DFT results

| Formula | Symmetry | Functional | Correction by AFQMC to the volume [%] |
|---|---|---|---|
| ThScAu2InSn | No. 115 | AFQMC on the volume (against r2SCAN) | -2.3 |
| monoclinic AlNbO4 | No. 12 | AFQMC on the volume (against r2SCAN) | -0.3 |